DFT results

r²SCAN run on Ti5In4Si (No. 123) finished: unit-cell volume = 180.5 Å³, number of formula units Z = 1
r²SCANh run on LaCuOTe (P4/nmm) finished: unit-cell volume (Z = 2) = 163.8 Å³
r²SCAN run on fluorite-type barium chloride finished: unit-cell volume = 395.6 Å³, number of atoms in the cell = 12, volume per atom = 32.97 Å³
r²SCAN run on MgHfMn2 (No. 1) finished: unit-cell volume (80 atoms) = 1410 Å³, volume per atom = 17.63 Å³
GGA-PBEsol run on ScCu2Ga4 (No. 166) finished: unit-cell volume (hexagonal axes) = 325.1 Å³, number of atoms in the cell = 21
r²SCAN run on Li3ScO3 (No. 148) finished: unit-cell volume (hexagonal axes, Z = 6) = 400.7 Å³
GGA-PBEsol run on HfTa2Cu (No. 123) finished: unit-cell volume = 67.89 Å³, number of atoms in the cell = 4
MACE-MPA-0 (machine-learned potential) run on CuCNO (No. 160) finished: unit-cell volume (hexagonal axes) = 162.4 Å³, number of atoms in the cell = 12